Computed values

We ran r2SCAN+rVV10 on monoclinic Ag1 Ba2 Cu3 O4 in C2/m and found that its volume of the conventional unit cell is 333.7 Å³, its number of formula units Z is 2 and its volume per atom is 16.68 Å³.
When hexagonal Au1 Ba1 Si1 in P6<sub>3</sub>/mmc is calculated with r2SCAN+rVV10, the volume of the conventional unit cell is 160.5 Å³ and the number of formula units Z is 2.
When rock-salt TiC in Fm-3m is calculated with GGA-PBEsol, the volume of the conventional unit cell (8 atoms) is 79.37 Å³.
When tetragonal Ca2 Ge1 O6 Ti1 in P4/mmm is calculated with GGA-PBE, the volume of the conventional unit cell is 113.9 Å³ and the number of atoms in the cell is 10.
When monoclinic Al1 Na2 Sc1 Se3 Te1 in C2/m is calculated with r²SCAN, the volume of the conventional unit cell is 757.7 Å³ and the number of atoms in the cell is 32.
We ran MACE-MPA-0 (machine-learned potential) on Lu2HfN2S2 in I4/mmm and found that its volume of the conventional unit cell is 230.6 Å³ and its number of atoms in the cell is 14.
We ran r2SCAN+U on CuV(PO4)2 in P21/m and found that its volume of the conventional unit cell (Z = 2) is 269.3 Å³.
When monoclinic La5 P4 Sb1 in C2/m is calculated with MACE-MPA-0 (machine-learned potential), the volume of the conventional unit cell (20 atoms) is 582.5 Å³.
When BaAl2TiO6 in R-3 is calculated with GGA-PBEsol, the volume of the conventional unit cell (hexagonal axes, Z = 3) is 400.3 Å³.
We ran PET-OMat-S (machine-learned potential) on tetragonal Co6 Fe1 Mn1 in P4/mmm and found that its volume of the conventional unit cell (8 atoms) is 87.65 Å³.
When rhombohedral B1 Ga5 In1 Sb7 in R3m is calculated with PET-OMAD-S (machine-learned potential), the volume of the conventional unit cell (hexagonal axes, 42 atoms) is 1163 Å³.
We ran r2SCAN+D4 on trigonal Cu1 Te2 in P-3m1 and found that its volume of the conventional unit cell is 69.81 Å³, its number of formula units Z is 1 and its volume per atom is 23.27 Å³.
When orthorhombic LiCl·H<sub>2</sub>O in Cmcm is calculated with r²SCAN, the volume of the conventional unit cell is 442.8 Å³ and the number of formula units Z is 8.
When monoclinic K1 Na1 O2 Zn1 in C2/m is calculated with MACE-MPA-0 (machine-learned potential), the volume of the conventional unit cell (20 atoms) is 315.7 Å³.
When rhombohedral B1 Na1 O2 in R-3c is calculated with r²SCAN, the volume of the conventional unit cell (hexagonal axes) is 773.3 Å³ and the number of formula units Z is 18.
We ran r2SCAN+rVV10 on C4H6Se4 in P21/c and found that its volume of the conventional unit cell (28 atoms) is 356.1 Å³ and its volume per atom is 12.72 Å³.
We ran MACE-MPA-0 (machine-learned potential) on orthorhombic La3 P2 Te1 in Immm and found that its volume of the conventional unit cell (Z = 2) is 356.9 Å³ and its volume per atom is 29.75 Å³.
When Hf4GeAlC2 in P-6m2 is calculated with GGA-PBE, the volume of the conventional unit cell is 130.7 Å³, the number of atoms in the cell is 8 and the volume per atom is 16.34 Å³.
When tetragonal Ba1 O2 Sr1 in P4/mmm is calculated with MACE-MPA-0+D3(BJ) (machine-learned potential), the volume of the conventional unit cell is 77.34 Å³ and the number of formula units Z is 1.
We ran r2SCAN+rVV10 on KOsBr6 in C2/c and found that its volume of the conventional unit cell is 991.4 Å³ and its number of formula units Z is 4.
We ran r²SCAN on orthorhombic La2 O6 Pd1 Si1 in Pmma and found that its volume of the conventional unit cell is 265.8 Å³, its number of atoms in the cell is 20 and its volume per atom is 13.29 Å³.
We ran r2SCAN+rVV10 on AgHg2AlO4 in P-421c and found that its volume of the conventional unit cell (16 atoms) is 227.4 Å³.
We ran LDA on PbSnO2 in P4mm and found that its volume of the conventional unit cell is 70.24 Å³, its number of formula units Z is 1 and its volume per atom is 17.56 Å³.
When orthorhombic C1 Ge1 Sn1 in Ima2 is calculated with PET-OMAD-S (machine-learned potential), the volume of the conventional unit cell (12 atoms) is 211.9 Å³.